face-centered cubic Co, (110) surface plane, 3.7 Å thick film
functional: DFT (LDA)
work function: 4.70 eV
expt.: Co (fcc, Fm-3m): work function = 5 eV

B2 HfPt, (100) surface plane
functional: DFT-r2SCAN
work function: 4.53 eV

TaNbB2 (space group #38), (010) surface plane, 4.9 Å thick film
functional: DFT (LDA)
work function: 4.33 eV

LiPt2Sn (space group P63/mmc), (10-10) surface, 3.9 Å film
functional: r2SCAN+SOC
work function: 4.54 eV